MoPt2Si3 (space group Pmc21) | r2SCAN | formation energy relative to the convex hull: 0.0 meV/atom | E_coh: 5.81 eV/atom | electronic DOS g(E_F): 0.18 per eV per atom | unenhanced Sommerfeld coefficient γ: 2.58 mJ/(mol K²) | theoretical density: 10.73 g cm⁻³ | energy of formation including the spin-orbit interaction: -0.629 eV/atom
CaYAg10 (space group Pmmm) | r2SCAN | formation energy relative to the convex hull: 51 meV/atom | E_coh: 3.03 eV/atom | electronic DOS g(E_F): 0.49 per eV per atom | unenhanced Sommerfeld coefficient γ: 13.8 mJ/(mol K²) | theoretical density: 8.15 g cm⁻³
RbMgI3 (space group Pnma) | r²SCAN+rVV10 | heat capacity at constant volume (50 K): 76.0 J/(mol K) | heat capacity at constant volume (100 K): 105.0 J/(mol K) | heat capacity at constant volume (200 K): 118.5 J/(mol K) | heat capacity at constant volume (298 K): 122.0 J/(mol K) | heat capacity at constant volume (600 K): 124.0 J/(mol K) | heat capacity at constant volume (1000 K): 124.5 J/(mol K)
TaNb3Ga2 (space group Amm2) | PBEsol+DMFT | Sommerfeld coefficient γ: 16.038 mJ/(mol K²)
monoclinic MnP₄O₁₁ (space group P2₁/c, #14) | r²SCAN+U | heat capacity at constant volume (50 K): 46 J/(mol K) | heat capacity at constant volume (100 K): 106 J/(mol K) | heat capacity at constant volume (200 K): 192 J/(mol K) | heat capacity at constant volume (298 K): 250 J/(mol K) | heat capacity at constant volume (600 K): 336 J/(mol K) | heat capacity at constant volume (1000 K): 371 J/(mol K)
orthorhombic Cu₂GeSe₃ | r2SCAN | heat capacity at constant volume (50 K): 52.8 J/(mol K) | heat capacity at constant volume (100 K): 102.6 J/(mol K) | heat capacity at constant volume (200 K): 134.4 J/(mol K) | heat capacity at constant volume (298 K): 142.2 J/(mol K) | heat capacity at constant volume (600 K): 147.6 J/(mol K) | heat capacity at constant volume (1000 K): 148.8 J/(mol K); vs measured: heat capacity 148 J/(mol K) (300 K)
non-crystalline Zr₀.₅₈Ta₀.₃Nb₀.₁₂O₂.₂₁ | r²SCAN+rVV10 (remark: a learned potential made the glass) | vibrational entropy at 300 K: 2.31 k_B per atom | phonon zero-point energy: 70.1 meV/atom
monoclinic Hf₅ZrC₄ (space group C2/m, #12) | r²SCAN, harmonic | upper edge divided by lower edge of the lowest-frequency gap in the r2SCAN phonon spectrum (set to 1 without a gap): 1.79 | vibrational zero-point energy at the r²SCAN level: 57.2 meV/atom | DFT (r2SCAN) vibrational entropy at T = 298 K: 241 J/(mol K)
orthorhombic AuSnSb₂ (space group Cmmm, #65) | r²SCAN+rVV10 | formation energy relative to the convex hull: 88 meV/atom | E_coh: 3.22 eV/atom | electronic DOS g(E_F): 0.44 per eV per atom | unenhanced Sommerfeld coefficient γ: 4.20 mJ/(mol K²) | theoretical density: 9.14 g cm⁻³ | energy of formation including the spin-orbit interaction: -0.006 eV/atom
orthorhombic Ca₂MgPd₂ (space group Immm, #71) | r2SCAN | formation energy relative to the convex hull: 0.0 meV/atom | E_coh: 3.47 eV/atom | electronic DOS g(E_F): 0.41 per eV per atom | unenhanced Sommerfeld coefficient γ: 4.85 mJ/(mol K²) | theoretical density: 4.65 g cm⁻³
orthorhombic Sc₂Ni₃Rh₃ (space group Pmmm, #47) | r2SCAN | formation energy relative to the convex hull: 55 meV/atom | E_coh: 5.30 eV/atom | electronic DOS g(E_F): 0.78 per eV per atom | unenhanced Sommerfeld coefficient γ: 14.72 mJ/(mol K²) | theoretical density: 8.68 g cm⁻³
tetragonal YPd₈Al₄ (space group I4/mmm, #139) | r2SCAN | formation energy relative to the convex hull: 82 meV/atom | E_coh: 4.79 eV/atom | electronic DOS g(E_F): 0.38 per eV per atom | unenhanced Sommerfeld coefficient γ: 11.7 mJ/(mol K²) | theoretical density: 8.56 g cm⁻³